First-principles data

Crystal  Symmetry  Case  Method  Result
GaS (gallium(II) sulfide)  R3m  -  r2SCAN meta-GGA  powder SHG coefficient 13.5 pm/V; largest nonlinear optical coefficient d with fundamental and second harmonic polarised in the same direction 19.6 pm/V; Miller coefficient 0.115 pm/V
Cu1 Ga5 S8  P-42m  evaluated at temperature T = 600 K  r2SCAN meta-GGA  frequency at 50% cumulative lattice thermal conductivity 41 cm^-1; frequency at 90% cumulative lattice thermal conductivity 101 cm^-1
Ga2 In1 S1 Se3  Cc  -  r2SCAN+rVV10  theoretical density 4.77 g/cc; ΔE vs. competing phases 38 meV per atom; atomization energy per atom 3.51 eV per atom
Al1 In1 O6 W1  P312  -  DFT (PBEsol)  calculated electronic band gap 2.3 eV
PdSnSe4  P2/m  sheet, 1 layer  HSE06+BSE  lowest direct exciton binding energy 0.486 eV
Fe2CoCuN  P4/mmm  -  r2SCAN meta-GGA  D(EF) 0.79 per eV per atom
GaSnBrCl4  C2/m  -  r2SCAN+rVV10  Vzz at the Br nucleus -21.4 ×10²¹ V/m²; Br-site field-gradient asymmetry parameter 0.55; size of the Br NMR quadrupolar coupling CQ 160 MHz; highest Br NQR frequency 83.8 MHz
Ag1 Au1 Ga2 S4  I-4  -  HSE06 hybrid DFT  calculated minimum direct energy gap 1.59 eV; calculated band gap in the presence of spin-orbit coupling 1.53 eV; calculated minimum vertical band gap in the presence of SOC 1.53 eV